Formula  Space group  Method  Density of states effective mass for electrons [mₑ]  Effective density of states in the conduction band at 300 K [per cm³]  Energy of the next conduction band above the lowest one [eV]  Hole effective mass m_h* [mₑ]  Hole DOS effective mass [mₑ]  Effective DOS N_v (T = 300 K) [per cm³]
Bi₂BrF₅  #71  DFT (r2SCAN)  1.2  3.1e+19  1.26  6.9  12  9.8e+20
C₁₁H₁₁BrO₂S  #2  r2SCAN+rVV10  5.4  3.1e+20  0.12  3.2  3.3  1.5e+20